We ran HSE06 with spin–orbit coupling on Ba2ZrTiN4 [P4mm] and found that its intrinsic electrical conductivity in the a direction divided by the relaxation time at 900 K is 0.00017 ×10¹⁸ per Ω m s.

When Ba<sub>5</sub>GeO<sub>4</sub>Br<sub>6</sub> [#15] is calculated with r2SCAN+rVV10, the Ge-site V<sub>zz</sub> is -3.83 ×10²¹ V/m², the η<sub>Q</sub>(Ge) is 0.09, the Ge NQCC (absolute value) is 18.2 MHz and the frequency of the uppermost Ge NQR line is 3.03 MHz.